r2SCAN+SOC run on Pt2AuCu5 (space group I4/mmm, #139) finished: volume of the unit cell = 212.3 Å³, number of formula units Z = 2
DFT-r2SCAN run on Ti2Co4Al3 (space group P-3m1, #164) finished: volume of the conventional unit cell (9 atoms) = 115.1 Å³
rev-vdW-DF2 run on alpha-NaVO3 (space group C2/c, #15) finished: volume of the unit cell (Z = 8) = 564.0 Å³, volume per atom = 14.10 Å³
PET-OMAD-S (machine-learned potential) run on Nb2CrCu (space group Fm-3m, #225) finished: cell volume V = 234.3 Å³, number of formula units Z = 4, volume per atom = 14.64 Å³
DFT-PBEsol run on TaNbN2 (space group P-3m1) finished: cell volume = 42.47 Å³, number of atoms in the cell = 4
DFT-PBEsol run on Ta7Ir6 (space group R-3m) finished: unit cell volume (hexagonal axes) = 631.2 Å³, number of atoms in the cell = 39
DFT-r2SCAN run on NaCaReC2 (space group Pnma, #62) finished: unit cell volume (20 atoms) = 367.4 Å³
HSE06+D3 run on AgH4WNS4 (space group I-4, #82) finished: cell volume = 373.1 Å³, number of atoms in the cell = 22